DFT results

Within r2SCAN meta-GGA, Ni2Y4C5 (Pmm2) is found to have a field gradient Vzz (Ni) of 4.78 ×10²¹ V/m², a field gradient's asymmetry (Ni) of 0.48, a quadrupole coupling size (Ni) of 18.7 MHz and a highest NQR line (Ni) of 9.71 MHz. Within r2SCAN meta-GGA, Co2YSi2 (I4/mmm) is found to have a field gradient Vzz (Si) of 2.15 ×10²¹ V/m² and a field gradient's asymmetry (Si) of 0.00. Within r2SCAN+rVV10, MnN2S2 (P-1) is found to have a field gradient Vzz (Mn) of 0.47 ×10²¹ V/m², a field gradient's asymmetry (Mn) of 0.98, a quadrupole coupling size (Mn) of 3.78 MHz and a highest NQR line (Mn) of 1.00 MHz. Within r2SCAN meta-GGA, PdMgCa2Ba (P4/mmm) is found to have a field gradient Vzz (Pd) of -11.0 ×10²¹ V/m², a field gradient's asymmetry (Pd) of 0.00, a quadrupole coupling size (Pd) of 175 MHz and a highest NQR line (Pd) of 52.5 MHz. AlPtPdY (P6_3mc) was studied in r2SCAN meta-GGA, where its field gradient Vzz (Y) equals -5.52 ×10²¹ V/m², its field gradient's asymmetry (Y) equals 0.00, its field gradient Vzz (Pd) equals -2.30 ×10²¹ V/m², its field gradient's asymmetry (Pd) equals 0.00, its quadrupole coupling size (Pd) equals 36.8 MHz and its highest NQR line (Pd) equals 11.0 MHz. Sn3HgTl2Br8 (R3m) was studied in r2SCAN+rVV10, where its field gradient Vzz (Sn) equals -4.17 ×10²¹ V/m² and its field gradient's asymmetry (Sn) equals 0.79. Within r2SCAN meta-GGA, MnZr3Sc3Te2 (P-62m) is found to have a field gradient Vzz (Sc) of 1.43 ×10²¹ V/m², a field gradient's asymmetry (Sc) of 0.81, a quadrupole coupling size (Sc) of 7.62 MHz, a highest NQR line (Sc) of 1.52 MHz, a field gradient Vzz (Zr) of -7.28 ×10²¹ V/m² and a field gradient's asymmetry (Zr) of 0.44. MnW3P6O24 (R3) was studied in r2SCAN+U, where its field gradient Vzz (Mn) equals 0.49 ×10²¹ V/m², its field gradient's asymmetry (Mn) equals 0.00, its quadrupole coupling size (Mn) equals 3.90 MHz and its highest NQR line (Mn) equals 1.17 MHz.